Computed values

compound, symmetry, theory, result
Th2AsI2, #164, r2SCAN+rVV10, mean net atomic charge of Th from Bader analysis 1.70 e; mean net atomic charge of As from Bader analysis -2.02 e; mean net atomic charge of I from Bader analysis -0.69 e
V3Al, #123, DFT-r2SCAN, mean net atomic charge of V from Bader analysis 0.10 e; mean net atomic charge of Al from Bader analysis -0.30 e
Mn2PdN, R-3m, DFT-r2SCAN, mean net atomic charge of Mn from Bader analysis 1.12 e; mean net atomic charge of Pd from Bader analysis -0.65 e; mean net atomic charge of N from Bader analysis -1.60 e
TaFe2Pt8, #12, DFT-r2SCAN, mean net atomic charge of Ta from Bader analysis 1.87 e; mean net atomic charge of Fe from Bader analysis 0.95 e; mean net atomic charge of Pt from Bader analysis -0.47 e
Ce2U3O10, #2, r2SCAN+U, mean net atomic charge of Ce from Bader analysis 2.32 e; mean net atomic charge of U from Bader analysis 2.72 e; mean net atomic charge of O from Bader analysis -1.28 e
BaUI6, #9, r2SCAN+rVV10, mean net atomic charge of Ba from Bader analysis 1.52 e; mean net atomic charge of U from Bader analysis 1.99 e; mean net atomic charge of I from Bader analysis -0.59 e
Y2Fe2Ga2C, #12, DFT-r2SCAN, mean net atomic charge of Y from Bader analysis 1.70 e; mean net atomic charge of Fe from Bader analysis 0.06 e; mean net atomic charge of Ga from Bader analysis -0.90 e; mean net atomic charge of C from Bader analysis -1.73 e
Li11Co2O8, #25, r2SCAN+U, mean net atomic charge of Li from Bader analysis 0.88 e; mean net atomic charge of Co from Bader analysis 1.35 e; mean net atomic charge of O from Bader analysis -1.55 e
LaMnCoP2, #119, DFT-r2SCAN, mean net atomic charge of La from Bader analysis 1.56 e; mean net atomic charge of Mn from Bader analysis 0.71 e; mean net atomic charge of Co from Bader analysis 0.14 e; mean net atomic charge of P from Bader analysis -1.20 e
Sc2CuSi3, #69, DFT-r2SCAN, mean net atomic charge of Sc from Bader analysis 1.55 e; mean net atomic charge of Cu from Bader analysis -0.88 e; mean net atomic charge of Si from Bader analysis -0.74 e
ZrNb5, Cmmm, DFT-r2SCAN, mean net atomic charge of Zr from Bader analysis 0.82 e; mean net atomic charge of Nb from Bader analysis -0.16 e
Ti3IrPd2, #123, DFT-r2SCAN, mean net atomic charge of Ti from Bader analysis 1.36 e; mean net atomic charge of Ir from Bader analysis -1.62 e; mean net atomic charge of Pd from Bader analysis -1.23 e
CaIn2Sb, #119, r2SCAN+rVV10, mean net atomic charge of Ca from Bader analysis 1.32 e; mean net atomic charge of In from Bader analysis -0.18 e; mean net atomic charge of Sb from Bader analysis -0.96 e
Ba2ZnAl5, Cmcm, DFT-r2SCAN, mean net atomic charge of Ba from Bader analysis 1.09 e; mean net atomic charge of Zn from Bader analysis -0.81 e; mean net atomic charge of Al from Bader analysis -0.27 e
HfTi5Ru6, #71, DFT-r2SCAN, mean net atomic charge of Hf from Bader analysis 1.54 e; mean net atomic charge of Ti from Bader analysis 1.45 e; mean net atomic charge of Ru from Bader analysis -1.47 e
Cs4RbPu3O12, I4/mmm, r2SCAN+U, mean net atomic charge of Cs from Bader analysis 0.86 e; mean net atomic charge of Rb from Bader analysis 0.88 e; mean net atomic charge of Pu from Bader analysis 2.68 e; mean net atomic charge of O from Bader analysis -1.03 e